| Crystal | Symmetry | Functional | Mean linear thermal expansion coefficient at 300 K [10⁻⁶/K] | Mean Grüneisen parameter at 300 K | Heat capacity at constant pressure at 300 K [J/(mol K)] | Entropy at 298.15 K [J/(mol K)] |
|---|---|---|---|---|---|---|
| CuAu-ordered AlGaAs2 | P-4m2 | PBEsol | 4.896 | 0.632 | 90.88 | 121.56 |